Calculated properties

hexagonal TiAg5 (space group P-62m, no. 189) by r²SCAN+SOC → unit-cell volume (6 atoms) 102.0 Å³
monoclinic Rb2Ag2SrCl6 (space group C2/m, no. 12) by r²SCAN+rVV10 → cell volume V (22 atoms) 670.3 Å³, volume per atom 30.47 Å³
tetragonal Rb2SBr4 (space group I4/mmm, no. 139) by GGA-PBEsol → cell volume V 509.8 Å³, number of atoms in the cell 14, volume per atom 36.42 Å³
Ge5As4 (space group C2/m) by r2SCAN meta-GGA → unit cell volume 3000 Å³, number of atoms in the cell 72
antiperovskite Ti3AlC by GGA-PBEsol → cell volume 70.98 Å³, number of atoms in the cell 5
orthorhombic ordered Mg0.5Zn0.5Se (space group Pna21, no. 33) by HSE06 hybrid DFT → volume of the unit cell (16 atoms) 396.3 Å³
TaN (space group P-62m) by r2SCAN meta-GGA → cell volume V (Z = 3) 68.15 Å³, volume per atom 11.36 Å³
monoclinic ScInCl4Br2 (space group C2, no. 5) by rVV10 → unit cell volume 447.8 Å³, number of atoms in the cell 16